PtNi3 intermetallic (R-3m) by DFT-PBEsol => conventional cell volume (hexagonal axes, Z = 3) 139.9 Å³
Mg4 Se1 Te3 (R32) by r2SCAN+rVV10 => conventional cell volume (hexagonal axes) 2799 Å³, number of formula units Z 9
Ba2In3Ga5 (P-4m2) by DFT-r2SCAN => conventional cell volume (10 atoms) 254.1 Å³
Sc2CrMoN4 (P1) by DFT-r2SCAN => conventional cell volume (Z = 2) 166.1 Å³
titanium niobium silicide Ti2NbSi (P42/n) by DFT-r2SCAN => conventional cell volume (32 atoms) 523.8 Å³
O3 Te1 (Cmcm) by r2SCAN+rVV10 => conventional cell volume (Z = 4) 203.4 Å³, volume per atom 12.71 Å³
gallium aluminum oxide Ga3AlO6 (R3) by MACE-MPA-0 (machine-learned potential) => conventional cell volume (hexagonal axes) 289.0 Å³, number of formula units Z 3, volume per atom 9.634 Å³
CuAu-ordered CuInS2 (P-4m2) by DFT-r2SCAN => conventional cell volume 84.88 Å³, number of atoms in the cell 4
lead tin telluride Pb4SnTe5 (R-3m) by DFT-r2SCAN => conventional cell volume (hexagonal axes, Z = 3) 1032 Å³
calcite-type InBO3 by DFT-PBEsol => conventional cell volume (hexagonal axes, Z = 6) 315.5 Å³
zircon-type GdVO4 by HSEsol => conventional cell volume (Z = 4) 321.6 Å³, volume per atom 13.40 Å³
TaWN (P3m1) by PET-OMat-S (machine-learned potential) => conventional cell volume 38.92 Å³, number of atoms in the cell 3, volume per atom 12.97 Å³
lanthanum aluminum germanide La3Al2Ge2 (C2/m) by DFT-r2SCAN => conventional cell volume 373.1 Å³, number of formula units Z 2
aluminum zirconium niobium oxide AlZr2NbO8 (I-4) by SevenNet-l3i5 (machine-learned potential) => conventional cell volume (24 atoms) 265.3 Å³, volume per atom 11.05 Å³
lanthanum ruthenium gallium boride LaRu2Ga2B (P4/mmm) by DFT-PBEsol => conventional cell volume 96.84 Å³, number of formula units Z 1
Ag2 C1 Cd1 O4 (Pmma) by r2SCAN+rVV10 => conventional cell volume (16 atoms) 214.1 Å³